When orthorhombic F (space group Fmmm, No. 69) (pressurized to 3 GPa) is calculated with HSE06+D3 (remark: doubtful: two programs disagree under rVV10), the distance from fluorine to the furthest atom in its first coordination sphere is 1.387 angstrom and the (V − V<sub>0</sub>)/V<sub>0</sub> is -21.28 %.